Mg2Ga2O5 [C2/m] by DFT-r2SCAN -> unit cell volume (Z = 16) 1430 Å³